Calculated properties

CaAg2SiSe4 in I222, (100) surface, 14.1 Å film by rev-vdW-DF2 -> surface ionization energy 5.17 eV
Cu2CdGeTeSe3 in Cm, (20-1) surface, Te termination above 2 Cu, from the bulk band edges by HSE06 hybrid DFT -> surface ionization energy 5.83 eV
orthorhombic Y2W3O12 in Pbcn, (100) surface, ending in O over O and WO, from the bulk band edges by HSE06 hybrid DFT -> surface ionization energy 9.27 eV
Li2SrGeS4 in I-42m, (100) surface, 2 S termination above Li2SrGe, from the bulk band edges by HSE06 hybrid DFT -> surface ionization energy 7.20 eV